## Ca2ScAsS2 (I4/mmm)
r2SCAN+rVV10 results
net moment per formula unit: 0.00 μB

## Ga3Al5O12 (R3)
r²SCAN results
net moment per formula unit: 0.00 μB